Calculated properties

Task: estimate the DFT-r2SCAN result for strontium metavanadate (P-31m).
Answer: 11 component of the elastic stiffness tensor in Voigt notation 230 GPa, 12 component of the elastic stiffness tensor in Voigt notation 141 GPa, 13 component of the elastic stiffness tensor in Voigt notation 59.3 GPa, 33 component of the elastic stiffness tensor in Voigt notation 117 GPa, 44 component of the elastic stiffness tensor in Voigt notation 35.3 GPa and 15 component of the elastic stiffness tensor in Voigt notation 29.2 GPa

Q: What does DFT-r2SCAN give for ordered Mg0.5Zn0.5Zr2 (P4/mmm)?
A: The 11 component of the elastic stiffness tensor in Voigt notation is 124 GPa, the 12 component of the elastic stiffness tensor in Voigt notation is 40.6 GPa, the 13 component of the elastic stiffness tensor in Voigt notation is 71.2 GPa, the 33 component of the elastic stiffness tensor in Voigt notation is 95.9 GPa, the 44 component of the elastic stiffness tensor in Voigt notation is 65.4 GPa and the 66 component of the elastic stiffness tensor in Voigt notation is 28.1 GPa.

Q: What does DFT-r2SCAN give for MgIn2GeN4 (I-42m)?
A: The 11 component of the elastic stiffness tensor in Voigt notation is 212 GPa, the 12 component of the elastic stiffness tensor in Voigt notation is 113 GPa, the 13 component of the elastic stiffness tensor in Voigt notation is 127 GPa, the 33 component of the elastic stiffness tensor in Voigt notation is 187 GPa, the 44 component of the elastic stiffness tensor in Voigt notation is 107 GPa and the 66 component of the elastic stiffness tensor in Voigt notation is 95.1 GPa.

Q: What does DFT-r2SCAN give for AlTi4N2S (P-6m2)?
A: The 11 component of the elastic stiffness tensor in Voigt notation is 306 GPa, the 12 component of the elastic stiffness tensor in Voigt notation is 90.7 GPa, the 13 component of the elastic stiffness tensor in Voigt notation is 108 GPa, the 33 component of the elastic stiffness tensor in Voigt notation is 333 GPa and the 44 component of the elastic stiffness tensor in Voigt notation is 142 GPa.

Q: What does DFT-r2SCAN give for Ba3Si2B6O16 (P-1)?
A: The 11 component of the elastic stiffness tensor in Voigt notation is 216 GPa, the 12 component of the elastic stiffness tensor in Voigt notation is 46.8 GPa, the 13 component of the elastic stiffness tensor in Voigt notation is 47.6 GPa, the 22 component of the elastic stiffness tensor in Voigt notation is 123 GPa, the 23 component of the elastic stiffness tensor in Voigt notation is 49.9 GPa and the 33 component of the elastic stiffness tensor in Voigt notation is 173 GPa.

Task: estimate the DFT-r2SCAN result for FeNi6As (P4/mmm).
Answer: 11 component of the elastic stiffness tensor in Voigt notation 285 GPa, 12 component of the elastic stiffness tensor in Voigt notation 161 GPa, 13 component of the elastic stiffness tensor in Voigt notation 151 GPa, 33 component of the elastic stiffness tensor in Voigt notation 270 GPa, 44 component of the elastic stiffness tensor in Voigt notation 91.7 GPa and 66 component of the elastic stiffness tensor in Voigt notation 106 GPa

Task: estimate the DFT-r2SCAN result for Co3PdAl4 (P4/mmm).
Answer: 11 component of the elastic stiffness tensor in Voigt notation 279 GPa, 12 component of the elastic stiffness tensor in Voigt notation 117 GPa, 13 component of the elastic stiffness tensor in Voigt notation 131 GPa, 33 component of the elastic stiffness tensor in Voigt notation 259 GPa, 44 component of the elastic stiffness tensor in Voigt notation 133 GPa and 66 component of the elastic stiffness tensor in Voigt notation 134 GPa

Task: estimate the DFT-r2SCAN result for CaLa2PtO6 (P21/c).
Answer: 44 component of the elastic stiffness tensor in Voigt notation 59.6 GPa, 55 component of the elastic stiffness tensor in Voigt notation 43.8 GPa, 66 component of the elastic stiffness tensor in Voigt notation 90.2 GPa, 15 component of the elastic stiffness tensor in Voigt notation -4.1 GPa, 25 component of the elastic stiffness tensor in Voigt notation 4.0 GPa and 35 component of the elastic stiffness tensor in Voigt notation -4.7 GPa

Q: What does r2SCAN+rVV10 give for C10H8N2O7P2Sn3 (P-1)?
A: The 24 component of the elastic stiffness tensor in Voigt notation is 4.0 GPa, the 25 component of the elastic stiffness tensor in Voigt notation is -1.8 GPa, the 26 component of the elastic stiffness tensor in Voigt notation is 3.2 GPa, the 34 component of the elastic stiffness tensor in Voigt notation is -3.1 GPa, the 35 component of the elastic stiffness tensor in Voigt notation is -1.8 GPa and the 36 component of the elastic stiffness tensor in Voigt notation is -1.3 GPa.

Q: What does DFT-r2SCAN give for In2WO6 (P42/mnm)?
A: The 11 component of the elastic stiffness tensor in Voigt notation is 242 GPa, the 12 component of the elastic stiffness tensor in Voigt notation is 176 GPa, the 13 component of the elastic stiffness tensor in Voigt notation is 138 GPa, the 33 component of the elastic stiffness tensor in Voigt notation is 390 GPa, the 44 component of the elastic stiffness tensor in Voigt notation is 71.9 GPa and the 66 component of the elastic stiffness tensor in Voigt notation is 167 GPa.

Task: estimate the DFT-r2SCAN result for MgNi2 (Fd-3m).
Answer: 11 component of the elastic stiffness tensor in Voigt notation 214 GPa, 12 component of the elastic stiffness tensor in Voigt notation 101 GPa and 44 component of the elastic stiffness tensor in Voigt notation 83.6 GPa

Task: estimate the r2SCAN+rVV10 result for Ag2Sn2Te3 (P21/c).
Answer: 46 component of the elastic stiffness tensor in Voigt notation -3.9 GPa